At the Boltzmann equation in the hybrid HSE06 level, ZnMn2WN4 (I-4, #82) (temperature: 300) (remark: without scattering by spins) shows a Tr(κ_ph)/3 at 300 K at the HSE06 level of 33.1 W/m-K, a HSE06 Boltzmann-transport lattice thermal conductivity κ_l along the poorest-conducting direction at 300 K of 31.76 W/m-K and a ratio of maximum to minimum directional lattice thermal conductivity at 300 K from the Boltzmann transport equation with HSE06 of 1.06.
According to Boltzmann equation in the hybrid HSE06, LuCu6Ta7O22 (C2, #5) (temperature: 300) has a Tr(κ_ph)/3 at 300 K at the HSE06 level of 1.27 W/m-K, a HSE06 Boltzmann-transport lattice thermal conductivity κ_l along the poorest-conducting direction at 300 K of 1.14 W/m-K, a ratio of maximum to minimum directional lattice thermal conductivity at 300 K from the Boltzmann transport equation with HSE06 of 1.22, a mean relative phonon linewidth at 300 K (HSE06) of 5.3 % and a relative coherence contribution to the lattice thermal conductivity at 300 K (BTE, HSE06) of 56.33 %.